When tetragonal Zr2RuPd (space group P4/mmm) is calculated with PET-OMat-S (machine-learned potential), the volume of the unit cell is 72.77 Å³ and the number of atoms in the cell is 4.
We ran r2SCAN on tetragonal TcMn4Os5 (space group P4/mmm) and found that its conventional cell volume is 135.7 Å³ and its number of formula units Z is 1.
We ran r2SCAN+U on He2FeZrF6 (space group I4/mmm) and found that its unit cell volume is 272.8 Å³, its number of formula units Z is 2 and its volume per atom is 13.64 Å³.
We ran PBEsol on Ba2Co2OSe2F2 (space group I4/mmm) and found that its unit cell volume is 319.0 Å³ and its number of formula units Z is 2.